{"compound": "Li4Ca3Ge2N6", "space_group": "C2/m", "method": "HSE06", "theoretical bandgap [eV]": 3.82}
{"compound": "AlSiP3", "space_group": "Pnma", "method": "revTPSS", "theoretical lowest direct bandgap [eV]": 1.334}
{"compound": "AgIn5Te8", "space_group": "F-43m", "method": "r2SCAN+rVV10", "Te 5s-band center vs. EF (occupied states) [eV]": -10.79, "occupation n_5p per Te atom": 4.4, "Te 5p-band center vs. EF (occupied states) [eV]": -2.18}
{"compound": "manganese rhodium tantalum oxide (MnRhTaO6)", "space_group": "P42nm", "method": "r2SCAN+U", "energy above the ground-state hull [meV atom⁻¹]": 22, "density [g/cc]": 7.62, "formation enthalpy with spin-orbit coupling [eV per atom]": -2.139}